formula; space group; theory; result
Ga₂SeS; P6₃mc, no. 186; PBE+D3(BJ); "volume of the unit cell 185.4 Å³; number of formula units Z 2"
strontium calcium iodide SrCa₂I₆; P-6, no. 174; PBEsol; conventional cell volume (Z = 1) 305.9 Å³
Sr2LuTaO6; P21/c; r2SCAN; "unit-cell volume (20 atoms) 275.4 Å³; volume per atom 13.77 Å³"
potassium scandium sulfide KScS₂; P6₃/mmc, no. 194; r2SCAN; cell volume V (Z = 2) 184.4 Å³
scandium indium sulfide ScInS₂; R-3m, no. 166; HSE03; "unit-cell volume (hexagonal axes) 273.3 Å³; number of atoms in the cell 12"
intermetallic Zr₄RhCu; Cmmm, no. 65; PET-MAD-S 1.6 (machine-learned potential); "conventional cell volume (12 atoms) 231.6 Å³; volume per atom 19.30 Å³"
intermetallic Pt₂Fe₇; P-31m, no. 162; PET-OMat-S (machine-learned potential); "unit cell volume 117.4 Å³; number of atoms in the cell 9"
rubidium indium bromide RbInBr₂; P4/mmm, no. 123; r2SCAN+rVV10; "volume of the conventional unit cell 149.6 Å³; number of formula units Z 1"
intermetallic Cr₃W₆Ta₂; C2/m, no. 12; r2SCAN; "unit cell volume 333.6 Å³; number of formula units Z 2"
RbSnAs; P63mc; PBEsol; "conventional cell volume 196.9 Å³; number of atoms in the cell 6"
lithium thallium palladium bromide Li₂TlPdBr₆; P-1, no. 2; r2SCAN+rVV10; cell volume V (Z = 1) 283.8 Å³
strontium selenate; Cmcm, no. 63; MACE-MPA-0 (machine-learned potential); "cell volume V 396.3 Å³; number of atoms in the cell 24"
calcium hafnium oxide Ca₃Hf₂O₇; Cmc2₁, no. 36; r2SCAN; "unit-cell volume 638.4 Å³; number of formula units Z 4"
calcium zinc gallium nitride CaZn₂Ga₂N₄; Cm, no. 8; PBEsol; unit cell volume (Z = 2) 218.0 Å³
monoclinic Ga2S3; Cc; vdW-DF-cx; unit cell volume (Z = 4) 426.0 Å³
Ca2Mn7F18; P-1; PBE+U; "cell volume V (Z = 1) 383.1 Å³; volume per atom 14.19 Å³"